{"compound": "tetragonal Fe2Ni3", "space_group": "I4/mmm", "method": "EAM (force field)", "volume of the conventional unit cell (Z = 2) [Å³]": 112.2}
{"compound": "tetragonal SrIrPdGaSn", "space_group": "P4/nmm", "method": "r2SCAN meta-GGA", "conventional cell volume (10 atoms) [Å³]": 210.8, "volume per atom [Å³]": 21.08}
{"compound": "orthorhombic Zr2Au3In3", "space_group": "Amm2", "method": "SevenNet-l3i5 (machine-learned potential)", "conventional cell volume (16 atoms) [Å³]": 328.5, "volume per atom [Å³]": 20.53}
{"compound": "monoclinic CrHfTe4", "space_group": "P2/m", "method": "r2SCAN+rVV10", "unit-cell volume [Å³]": 170.8, "number of formula units Z": 1}
{"compound": "SrBaTi2O6", "space_group": "P4/mmm", "method": "MACE-MPA-0 (machine-learned potential)", "unit cell volume (10 atoms) [Å³]": 126.8, "volume per atom [Å³]": 12.68}
{"compound": "orthorhombic CdInGaO4", "space_group": "Imma", "method": "r2SCAN meta-GGA", "cell volume V [Å³]": 352.9, "number of formula units Z": 4}
{"compound": "rhombohedral Sr2InGa3O8", "space_group": "R-3m", "method": "MACE-MPA-0 (machine-learned potential)", "volume of the conventional unit cell (hexagonal axes) [Å³]": 577.4, "number of formula units Z": 3, "volume per atom [Å³]": 13.75}
{"compound": "monoclinic GaAl6NAs6", "space_group": "Cm", "method": "r2SCAN meta-GGA", "unit cell volume [Å³]": 575.3, "number of formula units Z": 2}
{"compound": "rhombohedral Ga2TeS", "space_group": "R-3m", "method": "GGA-PBEsol", "conventional cell volume (hexagonal axes) [Å³]": 249.9, "number of formula units Z": 3}
{"compound": "cubic Sr3YO", "space_group": "Pm-3m", "method": "DFT-LDA", "unit cell volume [Å³]": 143.2, "number of formula units Z": 1}
{"compound": "rock-salt lanthanum monosulphide", "space_group": "Fm-3m", "method": "GGA-PBEsol", "volume of the unit cell [Å³]": 195.6, "number of formula units Z": 4}
{"compound": "tetragonal Ga2SbP", "space_group": "I-42d", "method": "r2SCAN+rVV10", "unit-cell volume [Å³]": 381.6, "number of formula units Z": 4, "volume per atom [Å³]": 23.85}
{"compound": "tetragonal VNb2CN2", "space_group": "I4/mmm", "method": "PET-MAD-S 1.6 (machine-learned potential)", "volume of the unit cell [Å³]": 125.5, "number of atoms in the cell": 12}
{"compound": "CaIn3Ge4", "space_group": "P3m1", "method": "r2SCAN meta-GGA", "volume of the conventional unit cell (Z = 10) [Å³]": 2006, "volume per atom [Å³]": 25.08}
{"compound": "Cu2Se3", "space_group": "Fdd2", "method": "r2SCAN+rVV10", "cell volume V [Å³]": 813.2, "number of atoms in the cell": 40}
{"compound": "15R-zinc monosulfide", "method": "MACE-MPA-0 (machine-learned potential)", "unit cell volume (hexagonal axes) [Å³]": 606.9, "number of formula units Z": 15}
{"compound": "B1 lead monosulfide", "method": "PET-OMAD-S (machine-learned potential)", "unit cell volume (Z = 4) [Å³]": 205.9}
{"compound": "HfSiC2", "space_group": "P63mc", "method": "PET-OMAD-S (machine-learned potential)", "unit cell volume [Å³]": 104.4, "number of formula units Z": 2}
{"compound": "tetragonal Ba4CoFeN4", "space_group": "P4/mmm", "method": "r2SCAN meta-GGA", "volume of the conventional unit cell (Z = 1) [Å³]": 281.7}
{"compound": "rhombohedral Ta2Si3C3Sn2", "space_group": "R3m", "method": "rev-vdW-DF2", "unit cell volume (hexagonal axes) [Å³]": 468.1, "number of atoms in the cell": 30}
{"compound": "Cd3Al2GaAs3Se3", "space_group": "Cm", "method": "GGA-PBEsol", "volume of the unit cell [Å³]": 604.6, "number of atoms in the cell": 24}
{"compound": "cubic Ni3Sb", "space_group": "Pm-3m", "method": "r2SCAN+rVV10", "unit cell volume (4 atoms) [Å³]": 49.78}
{"compound": "rhombohedral Ba2LaTaO6", "space_group": "R-3", "method": "GGA-PBEsol", "unit cell volume (hexagonal axes, Z = 3) [Å³]": 475.7}
{"compound": "Hg3Zn3Se3Te2S", "space_group": "P31m", "method": "GGA-PBE", "volume of the conventional unit cell (12 atoms) [Å³]": 338.9}